At the PBEsol level, Fe<sub>12</sub>Co<sub>3</sub>Ni [Pm-3m, cubic] (remark: another spin order may be lower) shows a magnetic moment of 35.53 μB per formula unit. At the LDA level, Sr<sub>2</sub>CrTiO<sub>6</sub> [Fm-3m, cubic] (remark: other calculations of this phase find no net moment) shows a magnetic moment of 2.00 μB per formula unit. At the r2SCANh level, FeO [R-3m] shows a magnetic moment of 0.00 μB per formula unit. According to LDA, RbYCuN<sub>2</sub> [P-4m2, tetragonal] has a magnetic moment of 0.26 μB per formula unit.